With r²SCAN, we obtain for Y3RhPd2In3 (#189) a Bader volume averaged over Y sites of 16.0 Å3, a Bader volume averaged over Rh sites of 22.8 Å3, a Bader volume averaged over Pd sites of 27.0 Å3 and a Bader volume averaged over In sites of 23.2 Å3.
With r²SCAN, we obtain for AlTa4S8 (#216) a Bader volume averaged over Al sites of 5.6 Å3, a Bader volume averaged over Ta sites of 13.0 Å3 and a Bader volume averaged over S sites of 23.8 Å3.
With r²SCAN, we obtain for Zr2CoPTe (#194) a Bader volume averaged over Zr sites of 14.7 Å3, a Bader volume averaged over Co sites of 13.4 Å3, a Bader volume averaged over P sites of 18.3 Å3 and a Bader volume averaged over Te sites of 32.4 Å3.
Calculations on Sr2NiGa7 (#115) with r²SCAN yield a Bader volume averaged over Sr sites of 18.8 Å3, a Bader volume averaged over Ni sites of 17.9 Å3 and a Bader volume averaged over Ga sites of 20.5 Å3.
Calculations on rhabdophane-type neodymium phosphate with r²SCAN yield a Bader volume averaged over Nd sites of 16.7 Å3, a Bader volume averaged over P sites of 2.8 Å3 and a Bader volume averaged over O sites of 16.1 Å3.
Calculations on CoCrN2 (#160) with r²SCAN yield a Bader volume averaged over Co sites of 9.6 Å3, a Bader volume averaged over Cr sites of 8.7 Å3 and a Bader volume averaged over N sites of 11.4 Å3.
With r²SCAN, we obtain for nickel arsenic sulfide (#14) a Bader volume averaged over Ni sites of 10.8 Å3, a Bader volume averaged over As sites of 17.8 Å3 and a Bader volume averaged over S sites of 18.6 Å3.
With r²SCAN, we obtain for Ba2RuOF6 (#9) a Bader volume averaged over Ba sites of 23.2 Å3, a Bader volume averaged over Ru sites of 10.7 Å3, a Bader volume averaged over O sites of 12.2 Å3 and a Bader volume averaged over F sites of 14.3 Å3.
Calculations on La4BiTe3 (#139) with r2SCAN+rVV10 yield a Bader volume averaged over La sites of 24.9 Å3, a Bader volume averaged over Bi sites of 45.9 Å3 and a Bader volume averaged over Te sites of 43.2 Å3.
With r²SCAN, we obtain for HfMn2Ga4 (#139) a Bader volume averaged over Hf sites of 15.5 Å3, a Bader volume averaged over Mn sites of 12.5 Å3 and a Bader volume averaged over Ga sites of 16.7 Å3.
Calculations on Nb2NiRh (#123) with r²SCAN yield a Bader volume averaged over Nb sites of 13.8 Å3, a Bader volume averaged over Ni sites of 13.7 Å3 and a Bader volume averaged over Rh sites of 18.0 Å3.
With r²SCAN, we obtain for SrEu2UO6 (P21/c) a Bader volume averaged over Sr sites of 16.6 Å3, a Bader volume averaged over Eu sites of 17.5 Å3, a Bader volume averaged over U sites of 15.2 Å3 and a Bader volume averaged over O sites of 15.2 Å3.
With r2SCAN+U, we obtain for CsSrUBr6 (P-31c) a Bader volume averaged over Cs sites of 41.5 Å3, a Bader volume averaged over Sr sites of 19.8 Å3, a Bader volume averaged over U sites of 23.1 Å3 and a Bader volume averaged over Br sites of 45.3 Å3.
Calculations on Co2Ti3W(PO4)6 (#146) with r2SCAN+U yield a Bader volume averaged over Co sites of 10.9 Å3, a Bader volume averaged over Ti sites of 7.2 Å3, a Bader volume averaged over W sites of 12.9 Å3, a Bader volume averaged over P sites of 2.8 Å3 and a Bader volume averaged over O sites of 15.2 Å3.
With r²SCAN, we obtain for GdIrSi3 (#107) a Bader volume averaged over Gd sites of 16.8 Å3, a Bader volume averaged over Ir sites of 26.0 Å3 and a Bader volume averaged over Si sites of 14.4 Å3.
With r²SCAN, we obtain for ScMgPdPt (#99) a Bader volume averaged over Sc sites of 10.1 Å3, a Bader volume averaged over Mg sites of 5.6 Å3, a Bader volume averaged over Pd sites of 24.9 Å3 and a Bader volume averaged over Pt sites of 26.6 Å3.
With r²SCAN, we obtain for Sc2Zn16Ge (#160) a Bader volume averaged over Sc sites of 12.8 Å3, a Bader volume averaged over Zn sites of 15.1 Å3 and a Bader volume averaged over Ge sites of 20.2 Å3.
Calculations on SrSb (P63/mmc) with r2SCAN+rVV10 yield a Bader volume averaged over Sr sites of 22.0 Å3 and a Bader volume averaged over Sb sites of 51.6 Å3.
Calculations on ScRhPdPt (Pmmm) with r²SCAN yield a Bader volume averaged over Sc sites of 9.4 Å3, a Bader volume averaged over Rh sites of 16.7 Å3, a Bader volume averaged over Pd sites of 16.3 Å3 and a Bader volume averaged over Pt sites of 19.2 Å3.
Calculations on CaMg5 (#216) with r²SCAN yield a Bader volume averaged over Ca sites of 17.3 Å3 and a Bader volume averaged over Mg sites of 20.6 Å3.
With r²SCAN, we obtain for ordered Zr0.5Ti0.5B2 (#191) a Bader volume averaged over Zr sites of 11.8 Å3, a Bader volume averaged over Ti sites of 8.4 Å3 and a Bader volume averaged over B sites of 9.0 Å3.
Calculations on RbNb(AsO4)2 (C2/m) with r²SCAN yield a Bader volume averaged over Rb sites of 27.6 Å3, a Bader volume averaged over Nb sites of 8.8 Å3, a Bader volume averaged over As sites of 8.2 Å3 and a Bader volume averaged over O sites of 17.2 Å3.
With r²SCAN, we obtain for Ta2V3C4 (C2/m) a Bader volume averaged over Ta sites of 13.7 Å3, a Bader volume averaged over V sites of 8.3 Å3 and a Bader volume averaged over C sites of 10.8 Å3.
Calculations on TiCuAs2 (#129) with r²SCAN yield a Bader volume averaged over Ti sites of 10.6 Å3, a Bader volume averaged over Cu sites of 12.3 Å3 and a Bader volume averaged over As sites of 19.7 Å3.